Calculated properties

According to DFT-r2SCAN, MgCr5Se8 (F-43m) has a vibrational entropy (50 K) of 50 J/(mol K), a vibrational entropy (100 K) of 154 J/(mol K), a vibrational entropy (200 K) of 336 J/(mol K), a vibrational entropy (298 K) of 462 J/(mol K), a vibrational entropy (600 K) of 697 J/(mol K) and a vibrational entropy (1000 K) of 874 J/(mol K).